Computed values

YMgPdCu (F-43m) by r²SCAN -> stiffness coefficient c11 117 GPa, stiffness coefficient c12 68.6 GPa, stiffness coefficient c44 16.6 GPa